| Formula | Symmetry | System | Functional | Remark | Result | expt. |
|---|---|---|---|---|---|---|
| tetragonal Ag1 Mo2 O8 Yb1 | I4̄, No. 82 | - | DFT-r2SCAN | - | in-plane (ab) hole effective mass 8.9 m₀; mh* along c 24 m₀ | - |
| tetragonal ordered Ga₀.₇₅Al₀.₂₅N | I4̄2m, No. 121 | - | GFN1-xTB (tight binding) | - | softest optical mode frequency at q = 0 (negative if unstable) 127.4 cm^-1 | - |
| Sr6ZrO8 | Fm-3m | interstitial Zr | DFT-HSE06 | further charges may be stable | charge-state transition level (4+/3+) referenced to the VBM 3.46 eV; charge-state transition level (4+/3+) under the CBM 1.84 eV | - |
| Ag2InGaTe4 | I-4 | Sn on In's site | r2SCAN+rVV10 with HSE06 band edges | - | ZPL energy for hole capture by the 0 charge state 0.82 eV; lattice reorganization energy λ (h⁺ capture, initial q = 0) 0.18 eV; avg. phonon energy (h⁺ capture at q = 0) 16 meV; lower bound to the Huang-Rhys S factor for hole capture at a centre in charge state 0 11.6; classical energy barrier for hole capture by multiphonon emission at charge 0 0.55 eV; PL band maximum ħω_max for radiative capture of a VBM hole in charge state 0 0.63 eV | - |
| rhombohedral Cr1 F6 In1 | R3̄, No. 148 | absolute temperature 300 K | r2SCAN+U | - | heat-carrier mean free path (median) 29 nm; median group velocity vg of the heat carriers 3.1 km s⁻¹; thermal-conductivity-weighted median phonon lifetime 8.9 ps | - |
| hexagonal Co5 Si3 | P6₃/mcm, No. 193 | - | DFT-r2SCAN | - | bulk modulus 197 GPa | - |
| orthorhombic Cu1 Ir1 Rh1 S4 | Imma, No. 74 | - | DFT-r2SCAN | - | N(EF) 0.57 per eV per atom | - |
| beta-cristobalite silicon(IV) oxide | I4̄2d, No. 122 | bismuth dopant on a silicon site (BiSi), 25% Bi-doped | B1WC | - | computed largest energy gap near the Fermi level 3.960 eV; computed E_LUMO − E_HOMO 1.810 eV; net magnetic moment of the simulation cell (spin only) 1 Bohr magnetons; max. atomic spin moment ms 0.292 Bohr magnetons | undoped SiO2 (phase not stated): band gap 9.0 eV (300 K) |
| tetragonal Ag1 Co2 Y2 | P4/mbm, No. 127 | - | DFT-r2SCAN | - | imaginary part of the interband dielectric function at 3 eV 12; imaginary part of the interband dielectric function at 5 eV 4.3 | - |
| trigonal Mn1 Te4 Ti1 | P3̄m1, No. 164 | sheared by +2.25% between the [112̄0] and [0001] axes | DFT-HSE06 | - | magnetization M 0.5 Bohr magnetons per atom | - |
| V2OCl4 | C2/m | - | r2SCAN+U+rVV10 | - | density 3.07 g/cm^3; decomposition energy ΔEd (compound minus competing phases) 8 meV/atom | - |
| triclinic C₁₄H₂₄Cl₂N₄O₁₀ | P1̄, No. 2 | - | r2SCAN+rVV10 | - | EFG Vzz (Cl) 0.55 ×10²¹ V/m²; quadrupole asymmetry parameter for chlorine 0.66; Cl quadrupolar coupling constant CQ (absolute value) 1.09 MHz; highest Cl NQR frequency 0.583 MHz | - |
| SrAl2O4 | Ama2 | - | r2SCAN shifted to the HSE06 gap | - | index of refraction along a at a wavelength of 589 nm 1.64; real part of the refractive index for E ∥ b at 589 nm 1.65; nc(589 nm) 1.64 | SrAl2O4 (P21): refractive index 1.663 (at 589 nm, greatest principal value), refractive index 1.649 (at 589 nm, least principal value) |
| orthorhombic Cu1 Ra1 S3 Yb1 | Cmcm, No. 63 | - | DFT-r2SCAN | - | convex hull distance ΔE_hull 0.0 meV/atom; cohesion energy 4.52 eV/atom; density 6.53 g/cm^3; formation energy per atom including spin-orbit coupling -1.822 eV/atom | - |
| monoclinic Ba1 Co3 O6 | C2/m, No. 12 | (010) slab, top layer CoO₂, then BaCoO₂ | r2SCAN+U | - | outward relaxation of surface O atoms relative to the slab center -0.09 Å; outward relaxation of surface Co atoms relative to the slab center -0.15 Å | - |
| cubic N1 O3 Sc4 | Pm3̄m, No. 221 | - | RPA@r2SCAN | - | E_f -2.9 eV/atom | - |